Computed values

Crystal	Symmetry	Case	Functional	Result
MnMoTeO6	#18	-	r2SCAN+U+rVV10	constant-volume heat capacity at 50 K 35.1 J/(mol K); constant-volume heat capacity at 100 K 83.7 J/(mol K); constant-volume heat capacity at 200 K 142.2 J/(mol K); constant-volume heat capacity at 298 K 171.9 J/(mol K); constant-volume heat capacity at 600 K 206.1 J/(mol K); constant-volume heat capacity at 1000 K 217.8 J/(mol K)
SrCaCu2Si2	#164	-	DFT-r2SCAN	convex hull distance ΔE_hull 30 meV per atom; energy of cohesion 3.90 eV per atom; electronic density of states at the Fermi level N(EF) 0.70 per eV per atom; bare Sommerfeld coefficient 9.90 mJ/(mol K²); theoretical density 4.03 g cm⁻³
Pd2AgAu	#139	-	DFT-r2SCAN	convex hull distance ΔE_hull 11 meV per atom; energy of cohesion 3.72 eV per atom; electronic density of states at the Fermi level N(EF) 0.43 per eV per atom; bare Sommerfeld coefficient 4.08 mJ/(mol K²); theoretical density 13.37 g cm⁻³; energy of formation including the spin-orbit interaction -0.097 eV per atom
Hf3Ru5B2	#127	-	DFT-r2SCAN	convex hull distance ΔE_hull 0.0 meV per atom; energy of cohesion 7.03 eV per atom; electronic density of states at the Fermi level N(EF) 0.59 per eV per atom; bare Sommerfeld coefficient 13.8 mJ/(mol K²); theoretical density 12.7 g cm⁻³; energy of formation including the spin-orbit interaction -0.735 eV per atom
VWFe2	#123	(110) slab, 7.8 Å thick film	PBEsol+DMFT	γ 13.896 mJ/(mol K²)
La2ZnSb	Amm2	-	r2SCAN+rVV10	convex hull distance ΔE_hull 80 meV per atom; energy of cohesion 4.09 eV per atom; electronic density of states at the Fermi level N(EF) 0.75 per eV per atom; bare Sommerfeld coefficient 7.04 mJ/(mol K²); theoretical density 6.55 g cm⁻³; energy of formation including the spin-orbit interaction -0.860 eV per atom
CaPt2Si	#62	-	DFT-r2SCAN	convex hull distance ΔE_hull 50 meV per atom; energy of cohesion 5.56 eV per atom; electronic density of states at the Fermi level N(EF) 0.31 per eV per atom; bare Sommerfeld coefficient 2.88 mJ/(mol K²); theoretical density 10.88 g cm⁻³; energy of formation including the spin-orbit interaction -0.997 eV per atom
CrNi2Pt3	#65	-	DFT-r2SCAN	convex hull distance ΔE_hull 24 meV per atom; energy of cohesion 5.21 eV per atom; electronic density of states at the Fermi level N(EF) 0.96 per eV per atom; bare Sommerfeld coefficient 13.62 mJ/(mol K²); theoretical density 15.49 g cm⁻³; energy of formation including the spin-orbit interaction -0.225 eV per atom
B1 LaSb	-	-	r2SCAN+rVV10	constant-pressure heat capacity at room temperature 49.4 J/(mol K); specific heat capacity at room temperature 0.190 J/g·K; electronic contribution to the heat capacity 0.2 J/(mol K)
NiGe4	#139	-	DFT-r2SCAN	convex hull distance ΔE_hull 194 meV per atom; energy of cohesion 3.95 eV per atom; electronic density of states at the Fermi level N(EF) 0.39 per eV per atom; bare Sommerfeld coefficient 4.55 mJ/(mol K²); theoretical density 6.78 g cm⁻³
ErV2Ga4	#139	-	DFT-r2SCAN	convex hull distance ΔE_hull 0.0 meV per atom; electronic density of states at the Fermi level N(EF) 0.48 per eV per atom; bare Sommerfeld coefficient 7.98 mJ/(mol K²); theoretical density 7.96 g cm⁻³; net magnetic moment excluding 4f moments 0.00 μB per formula unit
PtNi5	P4/mmm	-	PBEsol+DMFT	γ 99.30 mJ/(mol K²)